Computed values

At the r²SCAN+rVV10 level, Sr2AuAl (R3m) shows an exfoliation energy of 36.3 meV/Å², an exfoliation energy of 160 meV/atom, a layer states at Fermi level of 0.37 per eV per atom, a layer work function of 2.63 eV and a layer thickness between outermost nuclei of 3.97 Å.